When Sr₃Mg₃Zn₈ (Immm) is calculated with r²SCAN, the absorption of a small sphere in water (400 to 700 nm) is 19 μm²/μm³ and the absorption of a small sphere in water (700 to 1350 nm) is 3.2 μm²/μm³.
We ran r²SCAN on NiRh₃Ga₄ (Fmmm) and found that its absorption of a small sphere in water (400 to 700 nm) is 18 μm²/μm³ and its absorption of a small sphere in water (700 to 1350 nm) is 7.1 μm²/μm³.